We ran r2SCAN meta-GGA on LaCrFeP₂ (I4̄m2, tetragonal) and found that its principal component of the electric field gradient at the lanthanum site is -6.29 ×10²¹ V/m², its lanthanum electric field gradient (EFG) asymmetry parameter is 0.00, its magnitude of the La quadrupole coupling constant is 31.3 MHz, its position of the highest-frequency peak in the lanthanum NQR spectrum is 6.71 MHz, its principal component of the electric field gradient at the chromium site is 1.69 ×10²¹ V/m² and its chromium electric field gradient (EFG) asymmetry parameter is 0.00.